Si3N4, P migration by the vacancy mechanism, β-phase, on N's site, paired with a vacancy of N, charge +1; DFT-r2SCAN (remark: At the highest saddle the closed shell isn't the lowest electronic state; this method missed its lab check); E_m along [0 0 1]: 4.92 eV
CaBaSi (P4/nmm), at 300 K; DFT-r2SCAN; lattice thermal conductivity (κ_l) along [100]: 2.8 W/(m·K); b-direction phonon thermal conductivity k_ph: 2.8 W/(m·K); κ_lat (c axis): 1.5 W/(m·K)
Ru3Ta5 (Cmmm); DFT-r2SCAN; occupation n_5d per Ta atom: 3.9; centroid of the occupied Ta 5d PDOS (E_F = 0): -3.10 eV; occupation n_4d per Ru atom: 7.3; centroid of the occupied Ru 4d PDOS (E_F = 0): -3.61 eV
La2Ir3AgSb4 (P-4m2); DFT-r2SCAN; ε″ (interband, 3 eV): 11; ε″ (interband, 5 eV): 8.1